DFT results

[DFT-r2SCAN] Mg₂Pd₅GaSi₂ (space group P4/mbm, no. 127): ω_p = 3.94 eV, rms Fermi velocity ⟨v_F²⟩^(1/2) = 5.45 ×10⁵ m/s, ρ_0 × λ = 18.7 ×10⁻¹⁶ Ω m², minimum plasma frequency = 3.27 eV, largest intraband plasma frequency = 5.01 eV, figure of merit ρλ along the optimal transport axis = 12.6 ×10⁻¹⁶ Ω m²
[DFT-r2SCAN] BiSc₆S₄ (space group Cmcm, no. 63): ω_p = 2.46 eV, rms Fermi velocity ⟨v_F²⟩^(1/2) = 3.11 ×10⁵ m/s, ρ_0 × λ = 27.8 ×10⁻¹⁶ Ω m², minimum plasma frequency = 1.86 eV, largest intraband plasma frequency = 3.05 eV, figure of merit ρλ along the optimal transport axis = 19.4 ×10⁻¹⁶ Ω m²
[DFT-r2SCAN] Ag₁₄AlSi (space group Amm2, no. 38): ω_p = 5.84 eV, rms Fermi velocity ⟨v_F²⟩^(1/2) = 8.79 ×10⁵ m/s, ρ_0 × λ = 13.9 ×10⁻¹⁶ Ω m², minimum plasma frequency = 5.29 eV, largest intraband plasma frequency = 6.14 eV, figure of merit ρλ along the optimal transport axis = 12.6 ×10⁻¹⁶ Ω m²
[r²SCAN+rVV10] Mn₂V₃Te₈ (space group C2/m, no. 12): ω_p = 1.71 eV, rms Fermi velocity ⟨v_F²⟩^(1/2) = 2.58 ×10⁵ m/s, ρ_0 × λ = 51.1 ×10⁻¹⁶ Ω m², minimum plasma frequency = 1.56 eV, largest intraband plasma frequency = 1.85 eV, figure of merit ρλ along the optimal transport axis = 43.0 ×10⁻¹⁶ Ω m²
[DFT-r2SCAN] Ta₄Mo₃Rh (space group Pmmm, no. 47): ω_p = 4.95 eV, rms Fermi velocity ⟨v_F²⟩^(1/2) = 4.95 ×10⁵ m/s, ρ_0 × λ = 11.3 ×10⁻¹⁶ Ω m², minimum plasma frequency = 4.64 eV, largest intraband plasma frequency = 5.29 eV, figure of merit ρλ along the optimal transport axis = 9.98 ×10⁻¹⁶ Ω m²
[DFT-r2SCAN] SrCa2MgAu4 (space group R-3m): ω_p = 4.21 eV, rms Fermi velocity ⟨v_F²⟩^(1/2) = 5.10 ×10⁵ m/s, ρ_0 × λ = 16.2 ×10⁻¹⁶ Ω m², minimum plasma frequency = 3.89 eV, largest intraband plasma frequency = 4.36 eV, figure of merit ρλ along the optimal transport axis = 15.1 ×10⁻¹⁶ Ω m²
[DFT-r2SCAN] SrPd₄Bi (space group F4̄3m, no. 216): ω_p = 3.49 eV, rms Fermi velocity ⟨v_F²⟩^(1/2) = 3.04 ×10⁵ m/s, ρ_0 × λ = 14.0 ×10⁻¹⁶ Ω m²
[DFT-r2SCAN] BaCaAuSi3 (space group Fmmm): ω_p = 1.62 eV, rms Fermi velocity ⟨v_F²⟩^(1/2) = 3.60 ×10⁵ m/s, ρ_0 × λ = 73.7 ×10⁻¹⁶ Ω m², minimum plasma frequency = 1.10 eV, largest intraband plasma frequency = 2.23 eV, figure of merit ρλ along the optimal transport axis = 39.9 ×10⁻¹⁶ Ω m²
[DFT-r2SCAN] Zr₃Ti₄ (space group P6₃/m, no. 176): ω_p = 2.29 eV, rms Fermi velocity ⟨v_F²⟩^(1/2) = 2.15 ×10⁵ m/s, ρ_0 × λ = 24.2 ×10⁻¹⁶ Ω m², minimum plasma frequency = 2.11 eV, largest intraband plasma frequency = 2.60 eV, figure of merit ρλ along the optimal transport axis = 21.2 ×10⁻¹⁶ Ω m²
[DFT-r2SCAN] Sc₅Rh₂Ga₅ (space group Immm, no. 71): ω_p = 2.27 eV, rms Fermi velocity ⟨v_F²⟩^(1/2) = 2.11 ×10⁵ m/s, ρ_0 × λ = 23.3 ×10⁻¹⁶ Ω m², minimum plasma frequency = 1.85 eV, largest intraband plasma frequency = 2.73 eV, figure of merit ρλ along the optimal transport axis = 16.2 ×10⁻¹⁶ Ω m²
[DFT-r2SCAN] Ti₂Rh₅Au (space group Pbam, no. 55): ω_p = 4.31 eV, rms Fermi velocity ⟨v_F²⟩^(1/2) = 4.00 ×10⁵ m/s, ρ_0 × λ = 11.3 ×10⁻¹⁶ Ω m², minimum plasma frequency = 3.59 eV, largest intraband plasma frequency = 4.79 eV, figure of merit ρλ along the optimal transport axis = 9.24 ×10⁻¹⁶ Ω m²
[DFT-r2SCAN] LaPd₇Cu₅ (space group Imm2, no. 44): ω_p = 3.65 eV, rms Fermi velocity ⟨v_F²⟩^(1/2) = 5.11 ×10⁵ m/s, ρ_0 × λ = 20.3 ×10⁻¹⁶ Ω m², minimum plasma frequency = 3.40 eV, largest intraband plasma frequency = 4.09 eV, figure of merit ρλ along the optimal transport axis = 16.4 ×10⁻¹⁶ Ω m²
[DFT-r2SCAN] ZrTa₃Fe₈ (space group R3m, no. 160): ω_p = 3.22 eV, rms Fermi velocity ⟨v_F²⟩^(1/2) = 2.53 ×10⁵ m/s, ρ_0 × λ = 13.4 ×10⁻¹⁶ Ω m², minimum plasma frequency = 2.84 eV, largest intraband plasma frequency = 3.40 eV, figure of merit ρλ along the optimal transport axis = 12.0 ×10⁻¹⁶ Ω m²
[DFT-r2SCAN] La₂Au₅Al₃ (space group Ibam, no. 72): ω_p = 3.12 eV, rms Fermi velocity ⟨v_F²⟩^(1/2) = 3.67 ×10⁵ m/s, ρ_0 × λ = 20.4 ×10⁻¹⁶ Ω m², minimum plasma frequency = 2.57 eV, largest intraband plasma frequency = 3.91 eV, figure of merit ρλ along the optimal transport axis = 13.4 ×10⁻¹⁶ Ω m²
[r²SCAN+rVV10] Y4Sb2PTe (space group P2/m): ω_p = 3.61 eV, rms Fermi velocity ⟨v_F²⟩^(1/2) = 7.62 ×10⁵ m/s, ρ_0 × λ = 28.9 ×10⁻¹⁶ Ω m², minimum plasma frequency = 3.50 eV, largest intraband plasma frequency = 3.67 eV, figure of merit ρλ along the optimal transport axis = 28.2 ×10⁻¹⁶ Ω m²
[DFT-r2SCAN] MgPd₂Sb (space group Fm3̄m, no. 225): ω_p = 5.85 eV, rms Fermi velocity ⟨v_F²⟩^(1/2) = 8.66 ×10⁵ m/s, ρ_0 × λ = 12.4 ×10⁻¹⁶ Ω m²
[DFT-r2SCAN] MnAu4 (space group I4/m): ω_p = 7.01 eV, rms Fermi velocity ⟨v_F²⟩^(1/2) = 10.6 ×10⁵ m/s, ρ_0 × λ = 11.2 ×10⁻¹⁶ Ω m², minimum plasma frequency = 6.82 eV, largest intraband plasma frequency = 7.10 eV, figure of merit ρλ along the optimal transport axis = 11.0 ×10⁻¹⁶ Ω m²
[r²SCAN+rVV10] Cs₂CoFeS₄ (space group Fddd, no. 70): ω_p = 0.70 eV, rms Fermi velocity ⟨v_F²⟩^(1/2) = 1.30 ×10⁵ m/s, ρ_0 × λ = 144 ×10⁻¹⁶ Ω m², minimum plasma frequency = 0.40 eV, largest intraband plasma frequency = 1.06 eV, figure of merit ρλ along the optimal transport axis = 71.8 ×10⁻¹⁶ Ω m²
[DFT-r2SCAN] RhPd2AuIn4 (space group R-3m): ω_p = 6.45 eV, rms Fermi velocity ⟨v_F²⟩^(1/2) = 8.04 ×10⁵ m/s, ρ_0 × λ = 10.3 ×10⁻¹⁶ Ω m², minimum plasma frequency = 5.78 eV, largest intraband plasma frequency = 6.76 eV, figure of merit ρλ along the optimal transport axis = 9.84 ×10⁻¹⁶ Ω m²
[DFT-r2SCAN] Au₃Ga₂Bi (space group Pmmn, no. 59): ω_p = 5.32 eV, rms Fermi velocity ⟨v_F²⟩^(1/2) = 8.54 ×10⁵ m/s, ρ_0 × λ = 15.5 ×10⁻¹⁶ Ω m², minimum plasma frequency = 4.39 eV, largest intraband plasma frequency = 6.18 eV, figure of merit ρλ along the optimal transport axis = 11.9 ×10⁻¹⁶ Ω m²
[DFT-r2SCAN] ScPdCuAl (space group F-43m): ω_p = 5.35 eV, rms Fermi velocity ⟨v_F²⟩^(1/2) = 5.88 ×10⁵ m/s, ρ_0 × λ = 10.4 ×10⁻¹⁶ Ω m²
[DFT-r2SCAN] Sc3HfZn2 (space group P4/mmm): ω_p = 3.28 eV, rms Fermi velocity ⟨v_F²⟩^(1/2) = 3.23 ×10⁵ m/s, ρ_0 × λ = 15.8 ×10⁻¹⁶ Ω m², minimum plasma frequency = 2.14 eV, largest intraband plasma frequency = 3.72 eV, figure of merit ρλ along the optimal transport axis = 12.7 ×10⁻¹⁶ Ω m²
[DFT-r2SCAN] VW₂Mo₃ (space group Cmmm, no. 65): ω_p = 6.89 eV, rms Fermi velocity ⟨v_F²⟩^(1/2) = 7.92 ×10⁵ m/s, ρ_0 × λ = 8.78 ×10⁻¹⁶ Ω m², minimum plasma frequency = 6.74 eV, largest intraband plasma frequency = 7.17 eV, figure of merit ρλ along the optimal transport axis = 8.36 ×10⁻¹⁶ Ω m²
[DFT-r2SCAN] LaZr₄Zn₅ (space group P4/mmm, no. 123): ω_p = 2.36 eV, rms Fermi velocity ⟨v_F²⟩^(1/2) = 3.08 ×10⁵ m/s, ρ_0 × λ = 30.2 ×10⁻¹⁶ Ω m², minimum plasma frequency = 1.49 eV, largest intraband plasma frequency = 2.68 eV, figure of merit ρλ along the optimal transport axis = 24.0 ×10⁻¹⁶ Ω m²